Calculated properties

Cd1 Cu2 Mg1 Te4 (space group I-4m2) / MACE-MPA-0 (machine-learned potential) / conventional cell volume 395.0 Å³ / number of formula units Z 2
Ca1 Si1 Sr1 (space group P4/nmm) / DFT-r2SCAN / conventional cell volume (Z = 2) 188.4 Å³